Calculated properties

| Formula | Space group | System | Theory | Result |
|---|---|---|---|---|
| Cs2SiN2 | Ibam | no spin | r2SCAN+rVV10 | crystal density 4.76 g/cc; E_coh per atom 3.89 eV/atom |
| Cs2NiSb2 | Cmmm | - | r2SCAN+rVV10 | crystal density 5.23 g/cc; decomposition energy (negative if stable) 61 meV per atom; E_coh per atom 2.85 eV/atom; density of states at the Fermi level 0.32 per eV per atom |